Calculated properties

## Ni2Cr2S5 [No. 12]
DFT-r2SCAN results
unit cell volume (Z = 2): 291.8 Å³

## Nb5BC4 [Cmcm]
DFT-r2SCAN results
volume of the unit cell: 454.0 Å³
number of formula units Z: 4